crystal & space group & functional & result \\
\hline
tetragonal Ba$_2$PtSbN & P4/mmm & r2SCAN+rVV10 & plasma energy ħω_p 4.29 eV; √⟨v_F²⟩ 8.58 ×10⁵ m/s; ρ$_0$ × λ 23.0 ×10⁻¹⁶ Ω m²; minimum plasma frequency 0.77 eV; maximum Drude plasma frequency 7.35 eV; ρ × λ (best axis) 7.88 ×10⁻¹⁶ Ω m² \\
cubic Am$_2$CrGa$_6$ & Fm$\bar{3}$m & r2SCAN meta-GGA & interband ε$_2$ at 3 eV 16; interband ε$_2$ at 5 eV 9.6 \\